DFT results

When the (001) surface of AcNiBi2 (P4/nmm) is calculated with RPBE (remark: relaxed again to a volume 8% larger than its try's), the ΔE_C (RPBE) is 3.92 eV, the ΔE_O (RPBE) is -1.25 eV and the ΔE_C* − ΔE_O* (RPBE) is 5.17 eV.
When the (001) surface of LaPdGa6 (P4/mmm) is calculated with RPBE, the ΔE_C (RPBE) is 2.91 eV.